First-principles data

crystal	symmetry	system	theory	remark	result
tetragonal BaAg₂O₂	I4₁/amd	europium substitutional on silver (Eu_Ag)	r²SCAN with HSE06 band edges	further charges may be stable	unpaired electrons (charge +2) 6; unpaired electrons (charge +1) 7; unpaired electrons (charge 0) 8
ZnAs2O4	P21/c	interstitial As	r²SCAN+rVV10 with HSE06 band edges	-	unpaired electrons (charge +3) 0.00; unpaired electrons (charge +1) 0.00; unpaired electrons (charge 0) 1; unpaired electrons (charge -1) 0.00
Sr2ZnN2	I4/mmm	C on N's site	r²SCAN with HSE06 band edges	further charges may be stable	unpaired electrons (charge +1) 2; unpaired electrons (charge 0) 1; unpaired electrons (charge -1) 0.00
CsSm(CO3)2	C2/c	Cl on O's site, site 8f at 0.09 0.38 0.1	r²SCAN with HSE06 band edges	-	unpaired electrons (charge +1) 0.00; unpaired electrons (charge 0) 1; unpaired electrons (charge -1) 0.00
orthorhombic BaAl₄O₇	Pmn2₁	carbon substitutional on oxygen (C_O), Wyck. 4b, frac. coords. 0.22 0.86 0.33	r²SCAN with HSE06 band edges	-	unpaired electrons (charge -2) 0.00
CaMgSi2O6	C2/c	Al on Si's site	r²SCAN with HSE06 band edges	-	unpaired electrons (charge +1) 0.00; unpaired electrons (charge 0) 1; unpaired electrons (charge -1) 0.00
tetragonal Cu₂GaBS₄	I4̄	boron vacancy (V_B)	r²SCAN with HSE06 band edges	-	unpaired electrons (charge 0) 1; unpaired electrons (charge -1) 2; unpaired electrons (charge -2) 1; unpaired electrons (charge -3) 0.00
tetragonal BaDy₂PdO₅	P4/mbm	palladium vacancy (V_Pd)	r²SCAN with HSE06 band edges	further charges may be stable	unpaired electrons (charge +2) 0.00; unpaired electrons (charge 0) 0.00; unpaired electrons (charge -1) 1; unpaired electrons (charge -2) 0.00
CdTe	-	tungsten substitutional on cadmium (W_Cd)	r²SCAN+rVV10 with HSE06 band edges	-	unpaired electrons (charge +2) 2; unpaired electrons (charge +1) 3
orthorhombic Ag₃AsS₄	Pmn2₁	phosphorus substitutional on sulfur (P_S), Wyck. 4b, frac. coords. 0.23 0.66 0.58	r²SCAN with HSE06 band edges	further charges may be stable	unpaired electrons (charge 0) 1; unpaired electrons (charge -1) 0.00
orthorhombic MgAl₂O₄	Cmcm	interstitial magnesium (Mgᵢ)	r²SCAN with HSE06 band edges	further charges may be stable	unpaired electrons (charge +2) 0.00; unpaired electrons (charge +1) 1
monoclinic RbTi₂Br₉	P2/c	barium substitutional on rubidium (Ba_Rb)	r²SCAN+rVV10 with HSE06 band edges	-	unpaired electrons (charge +1) 0.00; unpaired electrons (charge 0) 1
Ca6HfO8	Fm-3m	Li on Ca's site	r²SCAN with HSE06 band edges	further charges may be stable	unpaired electrons (charge 0) 1; unpaired electrons (charge -1) 0.00
monoclinic Be₂Sn₂As₃P	C2	chromium substitutional on tin (Cr_Sn)	r²SCAN with HSE06 band edges	-	unpaired electrons (charge 0) 2; unpaired electrons (charge -1) 3; unpaired electrons (charge -2) 4
monoclinic AgAuCl₄	C2/c	lithium interstitial defect (Liᵢ)	r²SCAN+rVV10 with HSE06 band edges	further charges may be stable	unpaired electrons (charge +1) 0.00; unpaired electrons (charge 0) 1
YB3O6	Ibam	interstitial O	r²SCAN with HSE06 band edges	further charges may be stable	unpaired electrons (charge 0) 0.00; unpaired electrons (charge -1) 1; unpaired electrons (charge -2) 0.00
cubic Ga₈SbAs₇	F4̄3m	antisite antimony on the gallium sublattice (Sb_Ga), 16e site (0.62, 0.62, 0.62)	r²SCAN with HSE06 band edges	further charges may be stable	unpaired electrons (charge +2) 0.00; unpaired electrons (charge +1) 1; unpaired electrons (charge 0) 0.00
monoclinic Se₂S	C2	phosphorus substitutional on sulfur (P_S)	r²SCAN+rVV10 with HSE06 band edges	-	unpaired electrons (charge 0) 1; unpaired electrons (charge -1) 0.00
cubic MgTiIrAl	F4̄3m	boron substitutional on aluminum (B_Al)	r²SCAN with HSE06 band edges	-	unpaired electrons (charge 0) 0.00; unpaired electrons (charge -1) 1; unpaired electrons (charge -2) 0.00
orthorhombic Mg₂HgS₃	Fdd2	interstitial magnesium (Mgᵢ)	r²SCAN with HSE06 band edges	-	unpaired electrons (charge +2) 0.00; unpaired electrons (charge +1) 1; unpaired electrons (charge 0) 0.00
orthorhombic Ag₃PS₄	Pmn2₁	sulfur vacancy (V_S), Wyck. 4b, frac. coords. 0.22 0.66 0.57	r²SCAN with HSE06 band edges	further charges may be stable	unpaired electrons (charge +2) 0.00; unpaired electrons (charge +1) 1; unpaired electrons (charge 0) 0.00
B	Pnnm	interstitial B	r²SCAN with HSE06 band edges	further charges may be stable	unpaired electrons (charge +3) 0.00; unpaired electrons (charge +2) 1; unpaired electrons (charge +1) 0.00
orthorhombic BaTiO₃	Amm2	hydrogen interstitial defect (Hᵢ)	r²SCAN with HSE06 band edges	further charges may be stable; By its imaginary polar vibration the perfect crystal would distort at 0 K, and these numbers are for the undistorted form	unpaired electrons (charge +1) 0.00; unpaired electrons (charge 0) 1
orthorhombic Zn₂GaO₂N	Cmc2₁	carbon substitutional on oxygen (C_O)	r²SCAN with HSE06 band edges	further charges may be stable	unpaired electrons (charge +4) 0.00; unpaired electrons (charge +2) 0.00; unpaired electrons (charge 0) 2; unpaired electrons (charge -1) 1
rhombohedral AuOF	R3̄	nitrogen substitutional on oxygen (N_O)	r²SCAN with HSE06 band edges	-	unpaired electrons (charge 0) 1; unpaired electrons (charge -1) 0.00
tetragonal MgCd₄Se₅	I4̄	interstitial cadmium (Cdᵢ)	r²SCAN+rVV10 with HSE06 band edges	further charges may be stable	unpaired electrons (charge +2) 0.00; unpaired electrons (charge +1) 1; unpaired electrons (charge 0) 0.00
cotunnite HfO₂	Pnma	hafnium vacancy (V_Hf)	r²SCAN with HSE06 band edges	-	unpaired electrons (charge -2) 0.00; unpaired electrons (charge -3) 1; unpaired electrons (charge -4) 0.00
Cu2MgSiSe3S	Cm	Mg vacancy	r²SCAN with HSE06 band edges	-	unpaired electrons (charge 0) 0.00; unpaired electrons (charge -1) 1; unpaired electrons (charge -2) 0.00
wadsleyite (Mg₂SiO₄)	Imma	oxygen vacancy (V_O), 4e site (0, 0.25, 0.78)	r²SCAN with HSE06 band edges	further charges may be stable	unpaired electrons (charge +2) 0.00; unpaired electrons (charge +1) 1; unpaired electrons (charge 0) 0.00
1T-PtS2	P-3m1	F on S's site	r²SCAN+rVV10 with HSE06 band edges	-	unpaired electrons (charge +1) 0.00; unpaired electrons (charge 0) 1; unpaired electrons (charge -1) 0.00
cubic Mg₃CdTe₄	P4̄3m	indium substitutional on cadmium (In_Cd)	r²SCAN+rVV10 with HSE06 band edges	-	unpaired electrons (charge +1) 0.00; unpaired electrons (charge 0) 1; unpaired electrons (charge -1) 0.00
B-Ta₂O₅	-	palladium interstitial defect (Pdᵢ)	r²SCAN with HSE06 band edges	further charges may be stable	unpaired electrons (charge +4) 0.00; unpaired electrons (charge +3) 1; unpaired electrons (charge +2) 0.00; unpaired electrons (charge +1) 1; unpaired electrons (charge 0) 0.00